Simulation summary

## IrSn2Ge (100) surface (P2_1/c, monoclinic), slab: large
RPBE results
ΔE_C (RPBE): 3.88 eV
RPBE adsorption energy of CH3: 0.76 eV
RPBE adsorption energy difference ΔE_C − ΔE_CH3: 3.12 eV

## NiMnCl4 (P2/m, monoclinic)
HSE06 hybrid DFT results
max. abs. magnetic moment per Mn atom (within atomic spheres): 4.48 Bohr magnetons
max. abs. magnetic moment per Ni atom (within atomic spheres): 1.70 Bohr magnetons
max. abs. magnetic moment per Cl atom (within atomic spheres): 0.12 Bohr magnetons